First-principles data

## LaHO [P4/nmm], electrons in the conduction band
r2SCAN + spin-orbit coupling results
Seebeck coefficient at 900 K and a carrier concentration of 1e+18 cm⁻³: -613 μV/K
Seebeck coefficient at 900 K and a carrier concentration of 1e+19 cm⁻³: -416 μV/K
Seebeck coefficient at 900 K and a carrier concentration of 1e+20 cm⁻³: -232 μV/K
Seebeck coefficient at 900 K and a carrier concentration of 1e+21 cm⁻³: -112 μV/K

## ZnTe [P6422], +2.4% biaxial strain in the (11-20) plane, other dimensions held
SevenNet-0+D3(BJ) (machine-learned potential) results
strain energy: 9.786 meV per atom
half-trace of the in-plane stress tensor (compression negative): 2.498 GPa

## NaTeO2Cl [P21/m]
DFT-r2SCAN results
mean net atomic charge of Na from Bader analysis: 0.89 e
mean net atomic charge of Te from Bader analysis: 2.36 e
mean net atomic charge of Cl from Bader analysis: -0.77 e
mean net atomic charge of O from Bader analysis: -1.24 e

## Rb3Sn2I5Br2 [I4/mmm]
r2SCAN+rVV10 results
ΔE_hull: 79 meV per atom
energy of cohesion: 2.79 eV atom⁻¹
D_calc: 3.87 g/cm^3
spin-orbit-corrected formation energy per atom: -1.139 eV atom⁻¹